Computed values

formula; space group; theory; result
zinc gallium telluride (ZnGa₂Te₄); P-42m, No. 111; HSE06 with spin–orbit coupling; "intrinsic electrical conductivity divided by the relaxation time at 600 K 0.00011 ×10¹⁸ per Ω m s; intrinsic electrical conductivity divided by the relaxation time at 900 K 0.0079 ×10¹⁸ per Ω m s"
K₃IBrCl; P2₁/m, No. 11; r²SCAN+rVV10; VB1–VB2 splitting 0.03 eV
Zr₃SeCl₇; P3m1, No. 156; r²SCAN+rVV10; electron effective mass 8.70 m_0
NH₄N₂SO₂F₅; P2₁/m, No. 11; r²SCAN+rVV10; "a-axis hole mass m_h,a 18 m_0; hole effective mass along the b axis 46 m_0"